Sc$_4$BiTe$_2$Se (space group #10) by r²SCAN -> average net Bader charge per Bi atom -1.63 e, average net Bader charge per Sc atom 1.54 e, average net Bader charge per Te atom -1.42 e, average net Bader charge per Se atom -1.69 e
Ag4HgGe2S7 (space group Cc) by r²SCAN -> mean on-site force constant Φ$_{ii}$ of Ag 44 N/m, mean on-site force constant Φ$_{ii}$ of Hg 65 N/m, mean on-site force constant Φ$_{ii}$ of Ge 236 N/m, mean on-site force constant Φ$_{ii}$ of S 132 N/m
VCaSb$_2$O$_8$ (space group #65), 121Sb Mössbauer spectroscopy by r²SCAN -> chemical isomer shift of antimony with respect to InSb 7.94 mm/s, Sb quadrupole interaction eQV_zz -4.66 mm/s, V$_{zz}$(Sb) 10.6 ×10²¹ V/m², Sb quadrupolar asymmetry parameter η$_Q$ 0.54
HfTi2Pd4As4 (space group Pm) by r²SCAN -> formation energy per atom -0.77 eV/atom
AuIrSc$_2$ (space group #123) by r²SCAN (remark: metallic, and in good metals electrons carry most of the heat) -> ratio of bulk to shear moduli (K/G) 2.84, longitudinal speed of sound 4.31 km s⁻¹, v$_t$ 2.11 km s⁻¹, mean sound velocity v$_m$ 2.37 km s⁻¹, T$_D$ 269 K, minimum lattice thermal conductivity κ$_{min}$ 0.69 W/(m K)
KPtAtO6 (space group P312) by r²SCAN -> effective hole mass parallel to the ab plane 3.3 m_e, effective hole mass along the crystallographic c axis 16 m_e
InPd$_4$Ca (space group #216) by r²SCAN -> calculated energy band gap 0.00 eV
InOF (space group Fddd) by GW (G0W0 from r2SCAN) -> calculated smallest direct gap 3.73 eV, quasi-particle pole strength at the valence band top 0.77, quasiparticle weight at the conduction band minimum 0.85, calculated band gap with SOC 3.73 eV, calculated spin-orbit-corrected direct band-gap energy 3.73 eV
diamond cubic Si (space group Fd-3m), As on Si's site next to interstitial Ni by HSE (remark: shallow levels aren't counted) -> max. stable charge state 1 e
wurtzite BeSe (space group #186), Be self-interstitial by r2SCAN with HSE06 band edges -> double acceptor level (−2/−1) above E$_v$ 3.53 eV, double acceptor level (−2/−1) below E$_c$ 0.59 eV
Ga$_4$ZnSe$_5$ (space group #164) by HSE06+D3, of the electrons alone, at long wavelengths -> n 2.601, optical birefringence 0.227
α-Al$_4$SiC$_4$ by perturbation theory (r2SCAN) -> ε$_∞$ used in AMSET 7.1
Ga5Al2Sb7 (space group I-4m2), Sn substituting for Sb (site 4 of 4), 14.3% Sn by r²SCAN -> a-axis length 4.323 Å, c lattice constant 43.55 Å, ΔV$_{atom}$/V$_{atom}$ 0.099 %
3C-SiC, Al-on-Si substitution next to an Al-on-Si substitution by HSE -> acceptor level (−1/0) above E$_v$ 0.09 eV, acceptor level (−1/0) below E$_c$ 2.13 eV, double acceptor level (−2/−1) above E$_v$ 0.87 eV, double acceptor level (−2/−1) below E$_c$ 1.36 eV
GaPt$_2$Ca$_2$ (space group #71) by PET-OMat-S (machine-learned potential) -> wavenumber of the lowest-lying optical phonon at the Brillouin zone centre (negative if imaginary) 88.18 cm-1
bilayer with GaSe on top of MoO$_3$ by r2SCAN+rVV10 (remark: unreliable, as it has next to no gap) -> binding energy per unit area 9.50 meV/Å², interlayer spacing 3.08 Å
ScY$_2$LaSe$_6$ (space group #146) by r2SCAN+rVV10 -> La-projected mean phonon frequency 104 cm-1, Y-projected mean phonon frequency 140 cm-1, Sc-projected mean phonon frequency 186 cm-1, Se-projected mean phonon frequency 130 cm-1
CuY$_2$O$_2$ (space group #139) by LDA (VWN) -> calculated energy band gap 0.00 eV
RuSrN$_3$ (space group #10), 99Ru Mössbauer spectroscopy by r²SCAN -> isomer shift (IS) at the Ru site relative to Ru metal -0.06 mm/s, Ru quadrupole interaction eQV_zz -0.81 mm/s, V$_{zz}$(Ru) -10.5 ×10²¹ V/m², Ru quadrupolar asymmetry parameter η$_Q$ 0.67
Al$_5$Cu$_5$Ba$_2$ (space group #38) by r²SCAN -> Ba-5d N(E$_F$) per eV per Ba atom 0.58, Cu-3d N(E$_F$) per eV per Cu atom 0.066, Al-3p N(E$_F$) per eV per Al atom 0.28
LaMgCu4 (space group F-43m) by r²SCAN -> optical reflectivity R at 450 nm 52 %, optical reflectivity R at 550 nm 57 %, optical reflectivity R at 633 nm 63 %, optical reflectivity R at 650 nm 65 %
Al$_2$Au$_2$MgCa (space group #164) by r²SCAN -> shear modulus 36.7 GPa, elastic modulus 94.2 GPa, Poisson's ratio 0.28, mass density 7.00 g/cm³, bulk modulus (K) 65.9 GPa, universal anisotropy factor A$_U$ 0.67
RbNiCoCl6 (space group P312) by r2SCAN+U+rVV10 -> net magnetic moment μ 0.22 Bohr magnetons per atom
tetragonal CdSnP$_2$(100)/orthorhombic Sr$_3$Sn$_2$O$_7$(100) heterointerface by r2SCAN+rVV10 with HSE06 band edges -> hole barrier from CdSnP$_2$ into Sr$_3$Sn$_2$O$_7$ 3.24 eV, electron barrier from Sr$_3$Sn$_2$O$_7$ into CdSnP$_2$ 0.31 eV
IrSc$_3$O$_6$ (space group #148), +0.5% biaxial strain in the (0001) plane by r²SCAN -> a-axis length 8.924 Å, c lattice constant 10.34 Å, mass density 5.913 g/cm³, average nearest-neighbour interatomic distance 2.067 Å, shortest Ir–neighbor distance in the first coordination shell 2.061 Å, maximum distance from Ir to its first-shell neighbors 2.095 Å
hexagonal ZnO(11-20) grown on monoclinic HfS$_3$(001) by r2SCAN+rVV10 -> ideal work of separation (W$_{sep}$) 0.392 J/m2, shortest interatomic distance across the interface 2.68 Å, potential step due to the interface dipole 0.821 eV
ordered Mg$_{0.5}$Zn$_{0.5}$GeP$_2$ (space group #82) by PET-OMat-S (machine-learned potential) -> wavenumber of the lowest-lying optical phonon at the Brillouin zone centre (negative if imaginary) 97.33 cm-1
Mg$_3$PCl$_3$ (space group #6) by BEEF-vdW (remark: doubtful) -> hole effective mass (harmonic mean over directions) 0.685 m_e
Sc$_7$Cl$_{12}$ (space group #146) by r²SCAN -> energy offset ΔE to the next same-spin valence band 0.25 eV
ZrSc$_2$K$_2$S$_6$ (space group #12) by r2SCAN+rVV10 -> ratio of bulk to shear moduli (K/G) 1.58, longitudinal speed of sound 5.47 km s⁻¹, v$_t$ 3.21 km s⁻¹, mean sound velocity v$_m$ 3.55 km s⁻¹, T$_D$ 365 K, minimum lattice thermal conductivity κ$_{min}$ 0.79 W/(m K)
C$_{20}$H$_{12}$N$_4$NiS$_8$ (space group #2) by r2SCAN+rVV10 -> ω$_p$ 0.32 eV, root-mean-square Fermi velocity 0.68 ×10⁵ m/s, product of electrical resistivity ρ and carrier mean free path λ 389 ×10⁻¹⁶ Ω m², minimum unscreened plasma frequency 0.02 eV, highest plasma frequency ω$_p$ in any direction 0.50 eV, ρ$_{0λ}$ along the best axis 184 ×10⁻¹⁶ Ω m²
YBi2O4Br (space group P4/mmm), electrons by r2SCAN + SOC -> thermoelectric power (TEP) at room temperature with doping of 1e+18 per cubic centimetre -344 uV/K, thermoelectric power (TEP) at room temperature with doping of 1e+19 per cubic centimetre -161 uV/K, thermoelectric power (TEP) at room temperature with doping of 1e+20 per cubic centimetre -46 uV/K